First-principles data

According to optB86b-vdW, TlSbS2 in C2/c has a unit cell volume (Z = 4) of 436.3 Å³. At the HSE level, NaCaAs in F-43m shows a unit-cell volume of 333.1 Å³ and a number of atoms in the cell of 12.